| formula | symmetry | theory | remark | result |
|---|---|---|---|---|
| Cs₂NiO₄ | No. 62 | r2SCAN+U | - | unit cell volume (Z = 4) 580.2 Å³ |
| cubic double perovskite strontium nickel tungstate | - | LDA | doubtful: the run may have ended in a false, metastable or unconverged electronic or spin state | volume of the unit cell (40 atoms) 465.3 Å³; volume per atom 11.63 Å³ |